When tetragonal thorium gold bismuth arsenide Th₄AuBi₂As (P4/mmm) is calculated with r2SCAN+rVV10, the total magnetic moment per atom is 0.00 μ_B/atom.
We ran r2SCAN+rVV10 on amorphous Ta62Nb24La14 oxide (remark: a learned potential made the glass) and found that its specific heat capacity in the harmonic approximation at 500 K is 0.386 J/g·K and its specific heat capacity in the harmonic approximation at 600 K is 0.400 J/g·K.
When valence-band holes in trigonal strontium zirconium tungsten oxide SrZrWO₆ (P3̄1c) is calculated with HSE06 with spin–orbit coupling, the S (600 K, doping 1e+18 cm⁻³) is 785 uV/K, the S (600 K, doping 1e+19 cm⁻³) is 587 uV/K, the S (600 K, doping 1e+20 cm⁻³) is 389 uV/K and the S (600 K, doping 1e+21 cm⁻³) is 193 uV/K.
When the (110) surface of Ba2TiGe2O8 (P4bm) (ending in half a plane of O over Ba, from the bulk band edges) is calculated with HSE06 hybrid DFT, the CBM depth below vacuum is 1.40 eV.